compound  space group  case  functional  remark  result
GdBiSn2O7  Fd-3m  random alloy  r2SCAN  The cell didn't keep the structure that is given, since the atoms of one kind of site moved 0.21 Å together, so its values are those of a distorted form  formation energy per atom -2.21 eV atom⁻¹
cesium rubidium platinum telluride CsRbPtTe2  Imm2  -  r2SCAN+rVV10  -  energy offset between the first and second valence bands 0.32 eV